First-principles data

rev-vdW-DF2 gives Sn2S3Se (C2/m) (remark: doubtful: it relaxed to a cell whose proportions differ from the given one's by over 8%) an energy difference ΔE with respect to the Cm ordered configuration of -2.825 meV per atom.